KZr₄O₃ (R3̄m, #166)
functional: r²SCAN
ΔEf: -2.07 eV per atom

Yb₃AgO₆ (P1̄, #2)
functional: r²SCAN
ΔEf: -2.64 eV per atom

Ca₂PbCl₆ (C2/m, #12)
functional: LDA
ΔEf: -2.18 eV per atom

SrCa₂MgF₈ (P2/m, #10)
functional: r²SCAN
ΔEf: -4.06 eV per atom

Ti₂Nb₃Co₅ (P4/mmm, #123)
functional: PBEsol
ΔEf: -0.24 eV per atom

Mg₃NiAg₂ (P4/mmm, #123)
functional: r²SCAN
ΔEf: -0.15 eV per atom

BaSr2Ti2O7 (I4/mmm)
functional: r²SCAN
ΔEf: -3.38 eV per atom

NH₄CaCl₃ (Pmc2₁, #26)
functional: r²SCAN
ΔEf: -1.36 eV per atom

Na2UO4 (Pbca)
functional: r²SCAN
ΔEf: -2.80 eV per atom
experimental value: Na2UO4 (rhomb): formation enthalpy = -1889.5 kJ/mol, or -2.7976 eV/atom (298 K)

Hf₅TiSi₆ (C2, #5)
functional: PBEsol
ΔEf: -0.88 eV per atom

Mg₄PtAu₃Ga₂ (C2, #5)
functional: rev-vdW-DF2
remark: doubtful: it includes the strain energy of another functional's geometry
ΔEf: -0.51 eV per atom

Ca₂Sc₂AlSe₆ (C2/m, #12)
functional: r²SCAN
ΔEf: -1.82 eV per atom

SrCrMn₂F₈ (Cmmm, #65)
functional: HSE06
remark: not the ground state
ΔEf: -3.12 eV per atom

ZrNiCuSi2 (I-4m2)
functional: SOGGA
ΔEf: -0.80 eV per atom

BaCeSn2S6 (Pmc21)
functional: r²SCAN
ΔEf: -1.40 eV per atom

LaPtZnAl₂ (P4/nmm, #129)
functional: r²SCAN
ΔEf: -0.88 eV per atom